Simulation summary

Compound & Symmetry & Theory & Result \\
\hline
sodium uranium neptunium nitride Na$_3$U$_3$NpN$_8$ & R-3m & r2SCAN & atomic volume 15.9 Å³/atom \\
AlB2-type HfB2 & P6/mmm & G0W0@r2SCAN & hot-electron lifetime at 2 eV (G0W0) 32.7 fs; inelastic mean free path (IMFP) of 2 eV electrons from G₀W₀ 30.1 nm; inelastic mean free path (IMFP) of 5 eV electrons from G₀W₀ 4.0 nm \\
rubidium gadolinium mercury selenide RbGdHgSe$_3$ & Cmcm & r2SCAN+rVV10 & Néel transition temperature 2.6 K; T$_{ord}$ (mean field) 6.6 K; θ$_{CW}$ -7.4 K; magnon band width 0.48 meV; max. magnon speed 0.25 km/s \\
Ba3Ca3BiSb2H3 & R32 & HSE06 & maximum phonon frequency at Γ (simulation cell) 782.3 cm-1; energy of mixing ΔE$_{mix}$ (reference states: BaCaBiH and BaCaSbH, both in space group P-6m2) 0.497 meV per atom \\